Computed values

- LuMoO4Cl (P-1): r2SCAN Mo–O nearest-neighbor distance 1.74 Å, Lu–O nearest-neighbor distance 2.22 Å, Lu–Cl nearest-neighbor distance 2.68 Å
- La2Ni3Ga (Fmmm): r2SCAN Ni–Ni nearest-neighbor distance 2.37 Å, Ni–Ga nearest-neighbor distance 2.40 Å, La–Ni nearest-neighbor distance 3.06 Å
- orthorhombic MoRu2B4 (Immm): r2SCAN B–B nearest-neighbor distance 1.81 Å, Ru–B nearest-neighbor distance 2.19 Å, Mo–B nearest-neighbor distance 2.41 Å
- orthorhombic Y3MgGa (Cmcm): r2SCAN Y–Ga nearest-neighbor distance 3.13 Å, Y–Mg nearest-neighbor distance 3.16 Å
- monoclinic Tl2CaFeCl6 (P2_1/c): r²SCAN+U+rVV10 Fe–Cl nearest-neighbor distance 2.45 Å, Ca–Cl nearest-neighbor distance 2.68 Å, Tl–Cl nearest-neighbor distance 3.20 Å
- rhombohedral Ta4MoSe9S (R3m): r²SCAN+rVV10 Ta–S nearest-neighbor distance 2.48 Å, Mo–Se nearest-neighbor distance 2.55 Å, Ta–Se nearest-neighbor distance 2.59 Å
- monoclinic TlV3S5 (C2/m): r2SCAN V–S nearest-neighbor distance 2.29 Å, Tl–S nearest-neighbor distance 3.07 Å
- SrPd3P (P4/nmm): r2SCAN Pd–P nearest-neighbor distance 2.29 Å, Sr–Pd nearest-neighbor distance 3.06 Å